Calculated properties

With MACE-MPA-0 (machine-learned potential), we obtain for HfSi3O8 (Cmmm, No. 65) a cell volume V (Z = 2) of 218.0 Å³.
Calculations on NbVO4F2 (Pna21, No. 33) with r2SCAN+rVV10 yield a volume of the unit cell (Z = 4) of 407.4 Å³.
Calculations on Er4C2O (R-3m, No. 166) with r2SCAN+D4 yield a unit cell volume (hexagonal axes) of 370.4 Å³ and a number of atoms in the cell of 21.
With r2SCAN+rVV10, we obtain for C7H11NO8Sr (P-1, No. 2) a unit cell volume of 508.5 Å³ and a number of formula units Z of 2.
Calculations on C-type Y2O3 with HSE06 hybrid DFT yield a unit cell volume of 1187 Å³ and a number of formula units Z of 16.
Calculations on W (Pm-3n) with GGA-PBEsol yield a unit cell volume of 127.5 Å³, a number of atoms in the cell of 8 and a volume per atom of 15.93 Å³.
Calculations on MoReSe4 (P-6m2, No. 187) with PBE+D3(BJ) yield a volume of the unit cell of 116.4 Å³ and a number of atoms in the cell of 6.
With r2SCAN meta-GGA, we obtain for Zn4Be3Si3O13 (P-43n, No. 218) a unit cell volume of 497.3 Å³, a number of formula units Z of 2 and a volume per atom of 10.81 Å³.
With r2SCAN meta-GGA, we obtain for Sr5V3O13 (P63/m, No. 176) a unit cell volume (Z = 2) of 652.3 Å³.
Calculations on PrNi2Bi2 (P4/nmm, No. 129) with r2SCAN+rVV10 yield a unit cell volume of 214.6 Å³ and a number of atoms in the cell of 10.
Calculations on ZrIr2In7 (I4/mmm) with r2SCAN meta-GGA yield a unit-cell volume (20 atoms) of 434.4 Å³.
With SCAN+rVV10, we obtain for BaTa4O6 (P4/mmm, No. 123) a unit cell volume (Z = 1) of 141.2 Å³ and a volume per atom of 12.83 Å³.
With GGA-PBEsol, we obtain for MgZn2SSe2 (I-4m2, No. 119) a volume of the unit cell of 268.5 Å³ and a number of formula units Z of 2.
With GGA-PBEsol, we obtain for Sc6IrCo5 (Cmmm) a unit cell volume of 356.2 Å³ and a number of atoms in the cell of 24.
Calculations on Lu2IrSiTe (P63/mmc) with r2SCAN meta-GGA yield a unit-cell volume of 226.0 Å³ and a number of atoms in the cell of 10.
Calculations on KCuZnTiSe3S (P1, No. 1) with r2SCAN meta-GGA yield a cell volume of 221.9 Å³ and a number of atoms in the cell of 8.